Simulation summary

formula, space group, functional, remark, result
diamond-cubic Sn, -, AM05, -, cell volume V (8 atoms) 282.7 Å³
monoclinic Mg₂AlGaTe₂Se₃, C2/m, r2SCAN+D3(BJ), -, cell volume V (Z = 4) 909.1 Å³
rock-salt TaC, Fm-3m, WC, -, cell volume V (Z = 4) 88.07 Å³
orthorhombic Zr₃MoPd₂Si₃, Amm2, r2SCAN+D3(BJ), -, cell volume V (Z = 2) 293.5 Å³
tetragonal Ta₂W₂Ir, I4/mmm, vdW-DF3-opt2, -, cell volume V 163.3 Å³; number of atoms in the cell 10
monoclinic WTeO₆, P2₁/c, r2SCAN+rVV10, -, cell volume V (16 atoms) 192.6 Å³
trigonal RbMnRuCl₆, P312, r2SCAN+U+rVV10, -, cell volume V (Z = 1) 253.0 Å³
cubic RePd₁₂, Im-3, PET-OMat-S (machine-learned potential), -, cell volume V (26 atoms) 411.4 Å³
rhombohedral Bi₂RuFeO₆, R3, MACE-MPA-0 (machine-learned potential), doubtful: the cell's symmetry or starting geometry may have kept it from a lower structure, "cell volume V (hexagonal axes, 30 atoms) 389.9 Å³"
SiGe5C2, P3m1, GFN1-xTB (tight binding), -, cell volume V 153.4 Å³; number of formula units Z 1
Sc4NbGa3, I4/mmm, r²SCAN, -, cell volume V 305.7 Å³; number of atoms in the cell 16; volume per atom 19.11 Å³
Ti2Pt2InBi, I-42d, GGA-PBEsol, -, cell volume V 483.5 Å³; number of formula units Z 4